non-crystalline Ge21Sb23Te56 / r²SCAN+rVV10 (remark: a learned potential made the glass; this method failed its lab check; its conductivities tend to be low) / harmonic Allen-Feldman heat conductivity at 300 K 0.165 W/(m K) / thermal diffusivity a (T = 300 K) 0.136 mm²/s
non-crystalline Ga8Ge25Te67 / r²SCAN+rVV10 (remark: a learned potential made the glass; this method failed its lab check; its conductivities tend to be low) / harmonic Allen-Feldman heat conductivity at 300 K 0.135 W/(m K) / thermal diffusivity a (T = 300 K) 0.113 mm²/s
amorphous Sn52Ge30In18 oxide / r²SCAN+rVV10 (remark: a learned potential made the glass; this method failed its lab check; its conductivities tend to be low) / harmonic Allen-Feldman heat conductivity at 300 K 0.760 W/(m K) / thermal diffusivity a (T = 300 K) 0.311 mm²/s
non-crystalline Si0.81Al0.19OxNy (N/(N+O) = 0.5) / r²SCAN+rVV10 (remark: a learned potential made the glass; this method failed its lab check; its conductivities tend to be low) / harmonic Allen-Feldman heat conductivity at 300 K 1.19 W/(m K) / thermal diffusivity a (T = 300 K) 0.594 mm²/s
amorphous In72Ga18Zn10 oxide / r²SCAN+rVV10 (remark: a learned potential made the glass; this method failed its lab check; its conductivities tend to be low) / harmonic Allen-Feldman heat conductivity at 300 K 0.782 W/(m K) / thermal diffusivity a (T = 300 K) 0.312 mm²/s
non-crystalline Zr0.94Al0.06O1.97 / r²SCAN+rVV10 (remark: a learned potential made the glass; this method failed its lab check; its conductivities tend to be low) / harmonic Allen-Feldman heat conductivity at 300 K 1.06 W/(m K) / thermal diffusivity a (T = 300 K) 0.419 mm²/s
non-crystalline Ag19Ge43Te38 / r²SCAN+rVV10 (remark: a learned potential made the glass; this method failed its lab check; its conductivities tend to be low) / harmonic Allen-Feldman heat conductivity at 300 K 0.187 W/(m K) / thermal diffusivity a (T = 300 K) 0.125 mm²/s
non-crystalline La2O3-TiO2 (34.2 mol% La2O3, balance TiO2) / r²SCAN+rVV10 (remark: a learned potential made the glass; this method failed its lab check; its conductivities tend to be low) / harmonic Allen-Feldman heat conductivity at 300 K 0.796 W/(m K) / thermal diffusivity a (T = 300 K) 0.346 mm²/s
non-crystalline In2O3-SiO2-MgO (28.8 mol% SiO2 and 27.3 mol% MgO, balance In2O3) / r²SCAN+rVV10 (remark: a learned potential made the glass; this method failed its lab check; its conductivities tend to be low) / harmonic Allen-Feldman heat conductivity at 300 K 0.705 W/(m K) / thermal diffusivity a (T = 300 K) 0.294 mm²/s
amorphous Sb46As21Se33 / r²SCAN+rVV10 (remark: a learned potential made the glass; this method failed its lab check; its conductivities tend to be low) / harmonic Allen-Feldman heat conductivity at 300 K 0.169 W/(m K) / thermal diffusivity a (T = 300 K) 0.124 mm²/s
non-crystalline As31Ge38Se31 / r²SCAN+rVV10 (remark: a learned potential made the glass; this method failed its lab check; its conductivities tend to be low) / harmonic Allen-Feldman heat conductivity at 300 K 0.206 W/(m K) / thermal diffusivity a (T = 300 K) 0.137 mm²/s
non-crystalline HfO2-SiO2-Al2O3-MgO (25.4 mol% SiO2, 11.6 mol% MgO and 5.8 mol% Al2O3, balance HfO2) / r²SCAN+rVV10 (remark: a learned potential made the glass; this method failed its lab check; its conductivities tend to be low) / harmonic Allen-Feldman heat conductivity at 300 K 0.734 W/(m K) / thermal diffusivity a (T = 300 K) 0.312 mm²/s